Computed values

cubic AlCu in Pm-3m, (211) slab by r2SCAN => surface energy 0.98 J/m²